When orthorhombic Ru2AlP in No. 63 is calculated with r2SCAN meta-GGA, the 4d-projected local density of states at the Fermi level per eV per ruthenium atom is 0.36, the 3p-projected local density of states at the Fermi level per eV per aluminum atom is 0.052 and the 3p-projected local density of states at the Fermi level per eV per phosphorus atom is 0.17.
When rhombohedral KPaTe2 in No. 166 is calculated with r²SCAN+rVV10, the 6d-projected local density of states at the Fermi level per eV per protactinium atom is 0.52, the 5f-projected local density of states at the Fermi level per eV per protactinium atom is 0.89, the 5s-projected local density of states at the Fermi level per eV per tellurium atom is 0.003 and the 5p-projected local density of states at the Fermi level per eV per tellurium atom is 0.045.
We ran r2SCAN meta-GGA on orthorhombic NiRh5Pt6 in No. 71 and found that its 3d-projected local density of states at the Fermi level per eV per nickel atom is 1.41, its 4d-projected local density of states at the Fermi level per eV per rhodium atom is 1.58 and its 5d-projected local density of states at the Fermi level per eV per platinum atom is 1.00.
We ran r2SCAN meta-GGA on tetragonal Cr3Mn in No. 123 and found that its 3d-projected local density of states at the Fermi level per eV per chromium atom is 0.46 and its 3d-projected local density of states at the Fermi level per eV per manganese atom is 0.25.
We ran r²SCAN+rVV10 on tetragonal Ag2AuAsSe4 in No. 82 and found that its 4d-projected local density of states at the Fermi level per eV per silver atom is 0.008, its 5d-projected local density of states at the Fermi level per eV per gold atom is 0.018, its 4s-projected local density of states at the Fermi level per eV per arsenic atom is 0.00, its 4p-projected local density of states at the Fermi level per eV per arsenic atom is 0.001 and its 4p-projected local density of states at the Fermi level per eV per selenium atom is 0.020.
When C36 ThMg2 is calculated with r2SCAN meta-GGA, the 6d-projected local density of states at the Fermi level per eV per thorium atom is 1.41 and the 5f-projected local density of states at the Fermi level per eV per thorium atom is 0.26.
When Ti5P3 in Pnma is calculated with r2SCAN meta-GGA, the 3d-projected local density of states at the Fermi level per eV per titanium atom is 0.79 and the 3p-projected local density of states at the Fermi level per eV per phosphorus atom is 0.062.
We ran r2SCAN meta-GGA on hexagonal La6NiGa2 in No. 189 and found that its 5d-projected local density of states at the Fermi level per eV per lanthanum atom is 0.88, its 4f-projected local density of states at the Fermi level per eV per lanthanum atom is 0.11, its 3d-projected local density of states at the Fermi level per eV per nickel atom is 0.16, its 4s-projected local density of states at the Fermi level per eV per gallium atom is 0.033 and its 4p-projected local density of states at the Fermi level per eV per gallium atom is 0.52.
When hexagonal Sr2PdAgP2 in No. 187 is calculated with r2SCAN meta-GGA, the 4d-projected local density of states at the Fermi level per eV per strontium atom is 0.096, the 4d-projected local density of states at the Fermi level per eV per palladium atom is 0.23, the 4d-projected local density of states at the Fermi level per eV per silver atom is 0.079 and the 3p-projected local density of states at the Fermi level per eV per phosphorus atom is 0.30.
We ran r2SCAN meta-GGA on tetragonal ScMg2Ga3 in No. 123 and found that its 3d-projected local density of states at the Fermi level per eV per scandium atom is 0.69, its 4s-projected local density of states at the Fermi level per eV per gallium atom is 0.079 and its 4p-projected local density of states at the Fermi level per eV per gallium atom is 0.33.
We ran r2SCAN meta-GGA on orthorhombic NbCrMn in No. 74 and found that its 4d-projected local density of states at the Fermi level per eV per niobium atom is 0.91, its 3d-projected local density of states at the Fermi level per eV per chromium atom is 1.21 and its 3d-projected local density of states at the Fermi level per eV per manganese atom is 0.78.
When A15 Zr3Sn is calculated with r2SCAN meta-GGA, the 4d-projected local density of states at the Fermi level per eV per zirconium atom is 1.11, the 5s-projected local density of states at the Fermi level per eV per tin atom is 0.028 and the 5p-projected local density of states at the Fermi level per eV per tin atom is 0.28.
We ran r2SCAN meta-GGA on tetragonal Mo2MnB2 in No. 127 and found that its 4d-projected local density of states at the Fermi level per eV per molybdenum atom is 0.49, its 3d-projected local density of states at the Fermi level per eV per manganese atom is 0.48 and its 2p-projected local density of states at the Fermi level per eV per boron atom is 0.055.
We ran r2SCAN meta-GGA on HfZr3Sb2 in P-4m2 and found that its 5d-projected local density of states at the Fermi level per eV per hafnium atom is 0.73, its 4d-projected local density of states at the Fermi level per eV per zirconium atom is 0.83, its 5s-projected local density of states at the Fermi level per eV per antimony atom is 0.009 and its 5p-projected local density of states at the Fermi level per eV per antimony atom is 0.072.
We ran r2SCAN meta-GGA on monoclinic Fe3Ni8 in No. 12 and found that its 3d-projected local density of states at the Fermi level per eV per iron atom is 0.35 and its 3d-projected local density of states at the Fermi level per eV per nickel atom is 0.86.
When orthorhombic Mg2Pd8Se in No. 71 is calculated with r2SCAN meta-GGA, the 4d-projected local density of states at the Fermi level per eV per palladium atom is 0.28 and the 4p-projected local density of states at the Fermi level per eV per selenium atom is 0.51.
We ran r2SCAN meta-GGA on monoclinic MgIn in No. 12 and found that its 5s-projected local density of states at the Fermi level per eV per indium atom is 0.11 and its 5p-projected local density of states at the Fermi level per eV per indium atom is 0.45.
We ran r²SCAN+rVV10 on monoclinic Y6SnSe5 in No. 12 and found that its 4d-projected local density of states at the Fermi level per eV per yttrium atom is 0.63, its 5s-projected local density of states at the Fermi level per eV per tin atom is 0.004, its 5p-projected local density of states at the Fermi level per eV per tin atom is 0.17 and its 4p-projected local density of states at the Fermi level per eV per selenium atom is 0.065.
We ran r2SCAN meta-GGA on monoclinic Ti4Nb2C3P3 in No. 15 and found that its 3d-projected local density of states at the Fermi level per eV per titanium atom is 0.52, its 4d-projected local density of states at the Fermi level per eV per niobium atom is 0.47, its 2p-projected local density of states at the Fermi level per eV per carbon atom is 0.066 and its 3p-projected local density of states at the Fermi level per eV per phosphorus atom is 0.13.
When Zr3AsN in Cmcm is calculated with r2SCAN meta-GGA, the 4d-projected local density of states at the Fermi level per eV per zirconium atom is 0.43, the 4s-projected local density of states at the Fermi level per eV per arsenic atom is 0.008, the 4p-projected local density of states at the Fermi level per eV per arsenic atom is 0.074 and the 2p-projected local density of states at the Fermi level per eV per nitrogen atom is 0.057.
We ran r2SCAN meta-GGA on Sc4Pd2CuGa in R-3m and found that its 3d-projected local density of states at the Fermi level per eV per scandium atom is 0.68, its 4d-projected local density of states at the Fermi level per eV per palladium atom is 0.19, its 3d-projected local density of states at the Fermi level per eV per copper atom is 0.079, its 4s-projected local density of states at the Fermi level per eV per gallium atom is 0.033 and its 4p-projected local density of states at the Fermi level per eV per gallium atom is 0.29.
We ran r2SCAN meta-GGA on orthorhombic Y2PtCuAl4 in No. 38 and found that its 4d-projected local density of states at the Fermi level per eV per yttrium atom is 0.43, its 5d-projected local density of states at the Fermi level per eV per platinum atom is 0.095, its 3d-projected local density of states at the Fermi level per eV per copper atom is 0.056 and its 3p-projected local density of states at the Fermi level per eV per aluminum atom is 0.16.
We ran r2SCAN meta-GGA on orthorhombic PtCu4Au in No. 71 and found that its 5d-projected local density of states at the Fermi level per eV per platinum atom is 0.28, its 3d-projected local density of states at the Fermi level per eV per copper atom is 0.14 and its 5d-projected local density of states at the Fermi level per eV per gold atom is 0.073.
When tetragonal Nb5Pd4As4 in No. 87 is calculated with r2SCAN meta-GGA, the 4d-projected local density of states at the Fermi level per eV per niobium atom is 0.72, the 4d-projected local density of states at the Fermi level per eV per palladium atom is 0.25, the 4s-projected local density of states at the Fermi level per eV per arsenic atom is 0.015 and the 4p-projected local density of states at the Fermi level per eV per arsenic atom is 0.098.